Computed values

formula, space group, system, method, remark, result
Sc5NiAg4, "P4/mmm, No. 123", -, MS1, -, volume 19.1 Å^3/atom
KC2S2, "I4/mmm, No. 139", -, PBEsol, -, computed smallest direct gap 1.773 eV
Li3PS4, "P-43m, No. 215", -, PBEsol, -, "lowest zone-center optical phonon frequency (negative if imaginary) 83.70 cm-1; κ_l,avg (300 K) 2.991 W m-1 K-1; κ_l,avg (300 K, no isotope scattering) 2.997 W m-1 K-1"
SrNiZn11, "C2/m, No. 12", -, r2SCAN, -, reflectance (λ = 450 nm) 68 %; reflectance (λ = 550 nm) 68 %; reflectance (λ = 633 nm) 65 %; reflectance (λ = 650 nm) 65 %
InCr2S4, Fd-3m, -, r2SCAN, -, small-sphere absorption in water over the 400–700 nm range 7.5 μm²/μm³; small-sphere absorption in water over the 700–1350 nm range 12 μm²/μm³
BaCa4Ag5, "P4/mmm, No. 123", -, r2SCAN, -, lightness in the CIE L*a*b* color space 79; a* (CIELAB colour) -2; color parameter b* 5; chroma (C*_ab) 5
TlNbOBr4, "C2, No. 5", absolute temperature 300 K, r²SCAN+rVV10, -, ω at 50% κ_ph accumulation (100 nm grains) 220 cm-1; ω at 90% κ_ph accumulation (100 nm grains) 811 cm-1
La12Ni6Zn, "Im-3, No. 204", -, r2SCAN, -, electron–phonon coupling constant λ 1.11; partial λ of the lowest three phonon branches relative to λ_tot 22 %; superconducting critical temperature T_c 4.6 K; anisotropic T_c 4.6 K; McMillan superconducting critical temperature 4.7 K; T_c^AD 5.0 K
Zn3PCl3, Pm, -, HSE06, -, computed band gap 2.74 eV
La2Co2PdP4, "P-4m2, No. 115", -, r2SCAN, -, N(E_F) 0.34 per eV per atom
Cs2NaLi3As2, "Pm, No. 6", -, r²SCAN+rVV10, -, EFG tensor eigenvalue V_zz for Na 2.48 ×10²¹ V/m²; asymmetry parameter η of the Na EFG tensor 0.04; unsigned quadrupole coupling constant (QCC) of Na 6.24 MHz; highest ν_NQR(Na) 3.12 MHz
Ni (111) deposited on orthorhombic perovskite-structured YAlO3 (100), -, -, r²SCAN+rVV10, this method failed a lab check: a work of adhesion's change between two substrates, ideal work of separation 1.50 J/m2; adhesion work (no more than twice the surface energy of the metal) 1.50 J/m2; wetting angle θ 113 deg
Ni6RhCu, "Fmmm, No. 69", -, r2SCAN, -, heat of formation 0.03 eV per atom
Na2YAcS4, "P2/m, No. 10", -, r²SCAN+rVV10, -, shortest Y–S bond length 2.77 angstrom; shortest Na–S bond length 2.89 angstrom; shortest Ac–S bond length 2.94 angstrom
CuInSb2Se5, "Cmc2_1, No. 36", -, r²SCAN+rVV10, -, m_h* along a 0.31 mₑ; hole effective mass along the c axis 1.4 mₑ
RbRhS2, R-3m, -, PBEsol, without LO-TO splitting, ω_max(Γ) 323 cm-1